According to DFT-r2SCAN, AgCuPuS3 (space group P-1) has an average Bader volume of Ag of 22.3 Å³, an average Bader volume of Cu of 13.2 Å³, an average Bader volume of Pu of 19.1 Å³ and an average Bader volume of S of 27.3 Å³.
At the DFT-r2SCAN level, orthorhombic Mg2FeRuP2 (space group #72) shows an average Bader volume of Mg of 6.0 Å³, an average Bader volume of Fe of 12.0 Å³, an average Bader volume of Ru of 17.5 Å³ and an average Bader volume of P of 23.8 Å³.
According to DFT-r2SCAN, Mg3Ni9C2P (space group P-3m1) has an average Bader volume of Mg of 5.7 Å³, an average Bader volume of Ni of 14.2 Å³, an average Bader volume of C of 8.1 Å³ and an average Bader volume of P of 16.2 Å³.
At the r²SCAN+U level, monoclinic ZrVO4 (space group #14) shows an average Bader volume of Zr of 10.0 Å³, an average Bader volume of V of 7.0 Å³ and an average Bader volume of O of 12.7 Å³.
At the r²SCAN+rVV10 level, trigonal Li2PoBr6 (space group #162) shows an average Bader volume of Li of 3.9 Å³, an average Bader volume of Po of 20.7 Å³ and an average Bader volume of Br of 37.1 Å³.
At the DFT-r2SCAN level, Y5Fe2Au (space group I4/mcm) shows an average Bader volume of Y of 19.4 Å³, an average Bader volume of Fe of 29.1 Å³ and an average Bader volume of Au of 42.8 Å³.
According to DFT-r2SCAN, Sr3Pd4Zn4 (space group I-43m) has an average Bader volume of Sr of 20.8 Å³, an average Bader volume of Pd of 24.0 Å³ and an average Bader volume of Zn of 20.9 Å³.
At the DFT-r2SCAN level, tetragonal Sr2Pd4CuGe3 (space group #115) shows an average Bader volume of Sr of 18.0 Å³, an average Bader volume of Pd of 21.5 Å³, an average Bader volume of Cu of 15.3 Å³ and an average Bader volume of Ge of 18.9 Å³.
According to DFT-r2SCAN, tetragonal RhPt6Al (space group #123) has an average Bader volume of Rh of 13.5 Å³, an average Bader volume of Pt of 16.8 Å³ and an average Bader volume of Al of 5.0 Å³.
According to r²SCAN+U, Ca4Mn4O11 (space group P21) has an average Bader volume of Ca of 11.3 Å³, an average Bader volume of Mn of 8.1 Å³ and an average Bader volume of O of 12.2 Å³.
At the DFT-r2SCAN level, LaPt2Ge2 (space group P4/nmm) shows an average Bader volume of La of 20.9 Å³, an average Bader volume of Pt of 22.7 Å³ and an average Bader volume of Ge of 15.5 Å³.
At the r²SCAN+U level, gammaII-lithium iron silicate shows an average Bader volume of Li of 3.0 Å³, an average Bader volume of Fe of 11.8 Å³, an average Bader volume of Si of 2.8 Å³ and an average Bader volume of O of 15.8 Å³.
According to r²SCAN+rVV10, monoclinic K2TiSe3 (space group #15) has an average Bader volume of K of 22.4 Å³, an average Bader volume of Ti of 10.5 Å³ and an average Bader volume of Se of 40.1 Å³.
At the DFT-r2SCAN level, Tm3Co11B4 (space group P6/mmm) shows an average Bader volume of Tm of 13.7 Å³, an average Bader volume of Co of 12.1 Å³ and an average Bader volume of B of 8.2 Å³.
According to r²SCAN+U, monoclinic iron(II) niobate (space group #14) has an average Bader volume of Fe of 10.1 Å³, an average Bader volume of Nb of 9.3 Å³ and an average Bader volume of O of 13.7 Å³.
According to DFT-r2SCAN, orthorhombic La4IrCu3 (space group #25) has an average Bader volume of La of 25.0 Å³, an average Bader volume of Ir of 28.7 Å³ and an average Bader volume of Cu of 23.3 Å³.
According to r²SCAN+U, cubic La4Mn6O19 (space group #197) has an average Bader volume of La of 17.7 Å³, an average Bader volume of Mn of 6.5 Å³ and an average Bader volume of O of 12.0 Å³.
At the r²SCAN+rVV10 level, monoclinic RbBiZnTe3 (space group #11) shows an average Bader volume of Rb of 29.4 Å³, an average Bader volume of Bi of 26.1 Å³, an average Bader volume of Zn of 16.4 Å³ and an average Bader volume of Te of 46.1 Å³.
At the r²SCAN+rVV10 level, rhombohedral CsK2LaCl6 (space group #146) shows an average Bader volume of Cs of 39.5 Å³, an average Bader volume of K of 21.5 Å³, an average Bader volume of La of 21.3 Å³ and an average Bader volume of Cl of 38.4 Å³.
According to r²SCAN+rVV10, triclinic C9H11AlO2S (space group #2) has an average Bader volume of Al of 4.5 Å³, an average Bader volume of H of 7.0 Å³, an average Bader volume of C of 11.9 Å³, an average Bader volume of O of 16.5 Å³ and an average Bader volume of S of 24.5 Å³.
According to DFT-r2SCAN, monoclinic YZnF5 (space group #15) has an average Bader volume of Y of 12.2 Å³, an average Bader volume of Zn of 8.7 Å³ and an average Bader volume of F of 15.9 Å³.
According to r²SCAN+U, monoclinic MgV3(P2O7)2 (space group #14) has an average Bader volume of Mg of 5.7 Å³, an average Bader volume of V of 10.2 Å³, an average Bader volume of P of 2.8 Å³ and an average Bader volume of O of 13.8 Å³.
At the r²SCAN+rVV10 level, monoclinic InSeS (space group #14) shows an average Bader volume of In of 17.8 Å³, an average Bader volume of Se of 30.1 Å³ and an average Bader volume of S of 29.5 Å³.
According to r²SCAN+rVV10, trigonal TlBiMgBr6 (space group #163) has an average Bader volume of Tl of 32.8 Å³, an average Bader volume of Bi of 22.1 Å³, an average Bader volume of Mg of 6.0 Å³ and an average Bader volume of Br of 40.3 Å³.
At the DFT-r2SCAN level, hexagonal LaAgIn (space group #189) shows an average Bader volume of La of 24.4 Å³, an average Bader volume of Ag of 26.0 Å³ and an average Bader volume of In of 27.3 Å³.
At the r²SCAN+rVV10 level, monoclinic LiCe5Te8 (space group #5) shows an average Bader volume of Li of 4.7 Å³, an average Bader volume of Ce of 22.2 Å³ and an average Bader volume of Te of 40.1 Å³.
At the r²SCAN+rVV10 level, monoclinic PbAcAgS3 (space group #11) shows an average Bader volume of Ag of 18.9 Å³, an average Bader volume of Pb of 23.9 Å³, an average Bader volume of Ac of 24.5 Å³ and an average Bader volume of S of 29.2 Å³.
At the DFT-r2SCAN level, monoclinic Sr3Ag8In3 (space group #12) shows an average Bader volume of Sr of 19.9 Å³, an average Bader volume of Ag of 24.4 Å³ and an average Bader volume of In of 25.9 Å³.
According to DFT-r2SCAN, Sc3Pd2Ag4 (space group C2/c) has an average Bader volume of Sc of 11.1 Å³, an average Bader volume of Pd of 21.6 Å³ and an average Bader volume of Ag of 21.2 Å³.
At the DFT-r2SCAN level, tetragonal ZrTi2AgN (space group #123) shows an average Bader volume of Zr of 14.3 Å³, an average Bader volume of Ti of 11.9 Å³, an average Bader volume of Ag of 26.8 Å³ and an average Bader volume of N of 12.1 Å³.
According to r²SCAN+rVV10, orthorhombic PbGdCuSe3 (space group #63) has an average Bader volume of Pb of 24.6 Å³, an average Bader volume of Gd of 16.9 Å³, an average Bader volume of Cu of 14.2 Å³ and an average Bader volume of Se of 29.8 Å³.
According to DFT-r2SCAN, orthorhombic Sc2Rh2In (space group #71) has an average Bader volume of Sc of 11.4 Å³, an average Bader volume of Rh of 24.5 Å³ and an average Bader volume of In of 21.3 Å³.